Computed values

We ran r2SCAN+rVV10 on Te3 Zr1 (P2₁/m, #11) and found that its energy cost of exfoliation per unit area (ΔE_exf) is 23.5 meV/Å².